orthorhombic C2H8Br2N2Zn (Ima2) was studied in r²SCAN+rVV10 shifted to the HSE06 gap, where its refractive index n (λ → ∞) equals 1.74, its optical permittivity ε_opt equals 3.01, its 589 nm refractive index equals 1.76, its birefringence in the long-wavelength limit equals 0.054, its optical birefringence at 589 nm equals 0.058 and its Abbe no. equals 42.